Calculated properties

Ag2SnTe3 [Immm] / r²SCAN+rVV10 / net magnetic moment: 0.00 μB/formula unit